Computed values

When GaSbO4 in Cmmm, No. 65 is calculated with r2SCANh, the net moment is 0.00 μB per formula unit. We ran PBEsol on FeCo in Cmmm, No. 65 and found that its net moment is 4.27 μB per formula unit. When PuLiRb2Br5 in Cmc2_1, No. 36 is calculated with r2SCAN+U, the net moment is 6.00 μB per formula unit. We ran HSE06 on RhCr12Ba17S36 in P1, No. 1 (remark: the magnetic order is undecided) and found that its net moment is 11.00 μB per formula unit. When PdLi2I6 in C2/m, No. 12 is calculated with r2SCAN+rVV10, the net moment is 0.00 μB per formula unit. We ran r²SCAN on Li8GeO6 in Cm, No. 8 and found that its net moment is 0.00 μB per formula unit. When In2MgO4 in P4_122, No. 91 is calculated with r²SCAN, the net moment is 0.00 μB per formula unit. When PrInO3 in Pnma is calculated with r²SCAN (remark: 4f moments left out), the net moment is 0.00 μB per formula unit. When RhBiO in P4/nmm, No. 129 is calculated with r2SCAN+rVV10, the net moment is 0.00 μB per formula unit. When CuCo2O4 in I41/amd is calculated with r²SCAN, the net moment is 0.00 μB per formula unit. When TiMg in Pmmn, No. 59 is calculated with r²SCAN, the net moment is 0.00 μB per formula unit. When CrMgAs in P4/nmm, No. 129 is calculated with r2SCAN+rVV10, the net moment is 0.00 μB per formula unit.